Formula  Space group  System  Theory  Remark  Result
Na4VO4(OH)  Pnma  -  r²SCAN  -  K/μ 1.80; longitudinal elastic wave velocity (v_l) 5.69 km s⁻¹; sound velocity v_T (shear mode) 3.21 km s⁻¹; average elastic wave velocity v_m 3.58 km s⁻¹; Debye temperature (Θ_D) 460 K; κ_ph,min 1.3 W/(m·K)
Pd(001) bonded to berlinite-structured GaPO4(01−12)  -  -  r2SCAN+rVV10 with HSE06 band edges  -  n-type Schottky barrier height 2.80 eV
Zr2V2Co15  R-3m, no. 166  -  r2SCAN + spin-orbit coupling  -  orbital magnetic moment of zirconium with spins along c -0.020 μB
KPb2InBr6  R3  -  r2SCAN+rVV10  -  abs(C_Q) for In 15.8 MHz; maximum indium nuclear quadrupole resonance (NQR) frequency 2.63 MHz
Ni6Rh2Zn  C2/m, no. 12  -  r²SCAN  -  fractional change in magnetic moment per fractional change in volume 0.81; K 212 GPa
dihafnium sulfide  P63/mmc, no. 194  under biaxial strain of -2.4% in the (10-10) plane  mBEEF  -  average volume per atom 18 Å³/atom
Mg3MnTe4  Pmn21, no. 31  neutral vacancy on the manganese sublattice  r2SCAN+rVV10  -  ΔM_tot per vacancy 3.02 μB
InSiS3  C2/m, no. 12  conduction-band electrons  r2SCAN + spin-orbit coupling  -  absolute Seebeck coefficient S(T = 300 K) at doping level N = 1e+18 cm⁻³ -506 uV/K; absolute Seebeck coefficient S(T = 300 K) at doping level N = 1e+19 cm⁻³ -309 uV/K; absolute Seebeck coefficient S(T = 300 K) at doping level N = 1e+20 cm⁻³ -126 uV/K; absolute Seebeck coefficient S(T = 300 K) at doping level N = 1e+21 cm⁻³ -61 uV/K
Ca3EuZr4O12  Pm, no. 6  -  r²SCAN  -  magnetisation μ_0M 0.31 T
melt-quenched amorphous Si0.68Li0.21Y0.11O1.63  -  -  r²SCAN  a learned potential made the glass  ε(0) 6.152
half-Heusler YAuSn  F-43m  197Au Mössbauer spectrum  r²SCAN  -  Mössbauer quadrupole splitting of gold 0.00 mm/s
In4GaAl3Sb8  P1  neutral Sb vacancy (site 5 of 8), 32-atom cell  r²SCAN  -  calculated highest occupied to lowest unoccupied eigenvalue gap 0.000 eV
SrBe2MnF8  C2/m, no. 12  -  r2SCAN+U  -  main component V_zz of the EFG tensor at Sr -9.07 ×10²¹ V/m²; asymmetry parameter η of the Sr EFG tensor 0.25; abs(C_Q) for Sr 66.9 MHz; maximum strontium nuclear quadrupole resonance (NQR) frequency 11.1 MHz; main component V_zz of the EFG tensor at Be -0.153 ×10²¹ V/m²; asymmetry parameter η of the Be EFG tensor 0.18
Na2H2P2O6·6H2O  C2/c, no. 15  -  r2SCAN+rVV10  without LO-TO splitting  top zone-centre optical mode 3626 cm^-1
Nb5Ni  Cmmm, no. 65  uniaxial [001] strain of +2%  GGA-PBEsol  -  density of states within about 0.2 eV of the Fermi energy 1.000 states/eV per atom; energy relative to the unstrained structure 3.311 meV atom⁻¹; uniaxial stress σ (positive in tension) 3.389 GPa
Ta5Mo3  P4/mmm, no. 123  -  r²SCAN  -  bulk modulus 227 GPa
NiS6F2  C2/m, no. 12  2D sheet, layer number N = 1  rVV10  not the ground state  formation enthalpy -0.5 eV/atom
Ga5NAs3Sb  R3m, no. 160  -  GGA-PBEsol  -  average volume per atom 21 Å³/atom
LiTlO2  I41/amd, no. 141  -  HSE  -  clamped-ion dielectric permittivity ε(∞) 5.30; refractive index n 2.30; Δn 0.097; normal-incidence reflectance below the band gap 0.155; high-frequency polarizability α_∞ 6.72 Å³ per formula unit
D019 WCo3  P63/mmc  -  HSEsol  doubtful  lowest optical phonon frequency at Γ (imaginary shown as negative) 108.5 cm^-1
LaGa2AlSb4  C2/m  -  HSE  -  average volume per atom 26 Å³/atom
LuNiAl2  Cmcm, no. 63  -  r²SCAN  -  average vibrational frequency of the lutetium atoms 101 cm^-1; average vibrational frequency of the nickel atoms 190 cm^-1; average vibrational frequency of the aluminum atoms 275 cm^-1
YCuS2(101)/LaOF(101) junction  -  -  r2SCAN+rVV10  -  work of separation per unit area 0.905 J/m^2; shortest nearest-neighbor distance across the interface 1.90 angstrom; interface dipole Δ 1.53 eV
MgAgAs-type LuNiSb  -  -  vdW-DF  -  calculated lowest direct bandgap 1.179 eV